{"formula": "tetragonal LaVO4", "sg": "I41/amd", "case": "(100) surface, ending in O over LaVO2, from the bulk band edges", "xc": "r²SCAN", "surface ionization energy [eV]": 7.60}
{"formula": "(31-1) Ca2Ge3O8 surface", "sg": "C2/m", "xc": "r²SCAN", "surface ionization energy [eV]": 6.77}
{"formula": "(11-20) Ga5Li3N6 surface", "sg": "R3m", "xc": "r²SCAN", "surface ionization energy [eV]": 4.19}
{"formula": "(11-20) Al4As4CdS surface", "sg": "R3m", "case": "top layer Al4As4CdS, then Al4As4CdS, from the bulk band edges", "xc": "r²SCAN", "surface ionization energy [eV]": 5.57}
{"formula": "(001) alpha-cristobalite O2Si surface", "case": "8.8 Å thick film", "xc": "N12-SX", "surface ionization energy [eV]": 9.24, "measured": "O2Si (amorphous): surface ionisation energy 9.4 eV"}
{"formula": "(110) Ca3N3V surface", "sg": "Cmcm", "case": "top layer Ca, then N and Ca, from the bulk band edges", "xc": "r²SCAN", "surface ionization energy [eV]": 2.24}
{"formula": "(010) Ba3S5Si surface", "sg": "Pnma", "case": "top layer Ba, then S, from the bulk band edges", "xc": "r2SCAN+rVV10", "surface ionization energy [eV]": 3.43}
{"formula": "(10-10) O7Tl4V2 surface", "sg": "P-3m1", "case": "top layer 2 Tl, then O, from the bulk band edges", "xc": "r²SCAN", "surface ionization energy [eV]": 5.73}
{"formula": "(01-12) BaNi2O8V2 surface", "sg": "R-3", "case": "top layer O, then Ni, from the bulk band edges", "xc": "HSE06", "surface ionization energy [eV]": 7.46}
{"formula": "(010) Mo2Ni3O11Se surface", "sg": "P-1", "case": "top layer Ni3O8, then 2 Mo, from the bulk band edges", "xc": "HSE06", "surface ionization energy [eV]": 7.13}
{"formula": "(010) BeCd2MgTe4 surface", "sg": "Cm", "case": "11.0 Å thick film", "xc": "HSE06", "surface ionization energy [eV]": 5.85}
{"formula": "hexagonal InGaO3", "sg": "P63/mmc", "case": "(10-10) surface, ending in GaO2 over In2O2, from the bulk band edges", "xc": "HSE06", "surface ionization energy [eV]": 7.30}
{"formula": "CdAlSbSe", "sg": "R3m", "case": "(11-20) surface", "xc": "r2SCAN+rVV10", "surface ionization energy [eV]": 5.37}
{"formula": "Cd2Cl6Mg", "case": "neutral Cl vacancy (next to 3 Cd) in a sheet, 27 atoms/cell", "xc": "LDA", "remark": "doubtful", "ionization energy [eV]": 5.54}
{"formula": "(010) Al2As2InN surface", "sg": "Cm", "case": "5.6 Å thick film", "xc": "r2SCAN+D3(BJ)", "surface ionization energy [eV]": 5.25}
{"formula": "Al2SiO5", "sg": "Pbam", "case": "(041) surface", "xc": "r²SCAN", "surface ionization energy [eV]": 6.93}
{"formula": "(11-20) HgO2Zn surface", "sg": "R-3m", "case": "4.8 Å thick film", "xc": "r²SCAN", "surface ionization energy [eV]": 5.70}
{"formula": "PtS6Sn2", "case": "free-standing 2D crystal", "xc": "HSE06", "ionization energy [eV]": 7.01}
{"formula": "AgAs3O8", "sg": "C2/m", "case": "(001) surface, ending in half a plane of Ag over O, from the bulk band edges", "xc": "r²SCAN", "surface ionization energy [eV]": 6.00}
{"formula": "LaPO4", "sg": "P6222", "case": "(10-10) surface, ending in 2 O over LaP, from the bulk band edges", "xc": "HSE06", "surface ionization energy [eV]": 8.37}
{"formula": "(20-1) InSe3Si surface", "sg": "C2/m", "case": "top layer Se, then Se and In, from the bulk band edges", "xc": "HSE06", "surface ionization energy [eV]": 5.51}
{"formula": "(010) Al6Ba2O11 surface", "sg": "Pnnm", "case": "top layer Ba, then 2 O, from the bulk band edges", "xc": "HSE06", "surface ionization energy [eV]": 4.66}
{"formula": "(001) CdTe surface", "sg": "Pnma", "case": "15.3 Å thick film", "xc": "r²SCAN", "surface ionization energy [eV]": 5.51, "measured": "CdTe (phase not stated): surface ionisation energy 5.78 eV (photothreshold)"}
{"formula": "(010) double perovskite Ca2CrO6Sb surface", "case": "top layer 2 O, then Ca, from the bulk band edges", "xc": "HSE06", "surface ionization energy [eV]": 6.88}
{"formula": "(20-1) C14H12Br2N2Pb surface", "sg": "C2/c", "case": "top layer Br (out of HBr), then H, H, H (out of HBr), PbC14N2H6, HBr, H, H, H, H, HBr and PbC14N2H6, from the bulk band edges", "xc": "r2SCAN+rVV10", "surface ionization energy [eV]": 6.34}
{"formula": "(100) Cd3MgO4 surface", "sg": "P-43m", "case": "top layer a half-occupied layer of Cd, then 2 O, from the bulk band edges", "xc": "HSE06", "surface ionization energy [eV]": 5.90}
{"formula": "(110) AsBeCsO4 surface", "sg": "Pna21", "xc": "r²SCAN", "surface ionization energy [eV]": 5.52}
{"formula": "(111) FeK2NaO3 surface", "sg": "Cmme", "case": "top layer KNa, then O, from the bulk band edges", "xc": "HSE06", "surface ionization energy [eV]": 4.06}
{"formula": "(110) O7Sr3Zr2 surface", "sg": "I4/mmm", "case": "top layer a half-occupied layer of O, then Sr3Zr2O3, from the bulk band edges", "xc": "HSE06", "surface ionization energy [eV]": 6.53}
{"formula": "(010) AlMgNO surface", "sg": "Pca21", "case": "top layer MgO, then AlN, from the bulk band edges", "xc": "HSE06", "surface ionization energy [eV]": 4.82}
{"formula": "(110) Ag2Al2SSe3 surface", "sg": "C2", "case": "top layer Ag, then Se, from the bulk band edges", "xc": "HSE06", "surface ionization energy [eV]": 6.24}
{"formula": "LiGeTaO5", "sg": "C2/c", "case": "(110) surface, ending in Ge over LiO2, from the bulk band edges", "xc": "HSE06", "surface ionization energy [eV]": 8.44}